r²SCAN+rVV10 gives monoclinic MoTeCl2O2F4 (space group Cm) a formation energy per atom of -1.94 eV atom⁻¹.
r²SCAN predicts that a random alloy of La0.5V0.5Pd3 (space group Pm-3m) has a mean separation between nearest-neighbor vanadium and palladium atoms of 2.80 Å and a mean separation between nearest-neighbor lanthanum and palladium atoms of 2.93 Å.
r²SCAN+D3 gives amorphous As24Ge11.5S64.5 (remark: a learned potential made the glass) an energy of formation of -0.138 eV atom⁻¹.
r²SCAN predicts that hexagonal Ba2Pt7Al12 (space group P-6) has a DOS at the Fermi level (SOC included) of 0.35 per eV per atom.
r²SCAN+rVV10 predicts that non-crystalline Sb-Se (46 at.% Se, balance Sb) (remark: a learned potential made the glass) has a harmonic specific heat at 100 K of 0.194 J g⁻¹ K⁻¹, a harmonic specific heat at 150 K of 0.218 J g⁻¹ K⁻¹, a harmonic specific heat at 200 K of 0.229 J g⁻¹ K⁻¹, a harmonic specific heat at 250 K of 0.234 J g⁻¹ K⁻¹, a harmonic specific heat at 300 K of 0.237 J g⁻¹ K⁻¹ and a harmonic specific heat at 400 K of 0.240 J g⁻¹ K⁻¹.
r²SCAN gives tetragonal Cr5Ge3 (space group I4/mcm) a largest local moment of 3.04 μ_B, a magnetisation μ0M of 0.00 T and a magnitude of the spin polarization at the Fermi level of 0.00 %.
r²SCAN gives rhombohedral Pb3CuRu4O14 (space group R-3m) a mean atomic volume of 12.1 Å³/atom.
r²SCAN with spin–orbit coupling gives orthorhombic BaH2TeO2F4 (space group Pmn21) a valence-band spin splitting Δv of 10 meV, a SOC-induced conduction-band spin splitting of 83 meV and a conduction band spin splitting parameter αc of 0.36 eV Å.
r²SCAN+rVV10 gives monoclinic Y4AsTe2S (space group P2/m) a formation energy per atom of -1.86 eV atom⁻¹.
HISS gives ZrSi2 (space group Cmcm) (-3% biaxial strain in the (001) plane) a DOS within ~0.2 eV of EF of 0.156 states/eV per atom, a strain energy Es of 27.66 meV atom⁻¹ and an average in-plane normal stress (+ tensile, − compressive) of -9.344 GPa.
r²SCAN gives tetragonal Ba2Pd4Ga3Si (space group P-4m2) a modulus of rigidity of 16.6 GPa, a tensile modulus of 46.0 GPa, a Poisson ratio (ν) of 0.39, a mass density of 7.42 g cm⁻³, a B of 67.8 GPa and a universal anisotropic index of 4.8.
r²SCAN+U predicts that triclinic SrCa7Mn7TiO23 (space group P1) has a Fermi-level density of states of 0.080 per eV per atom.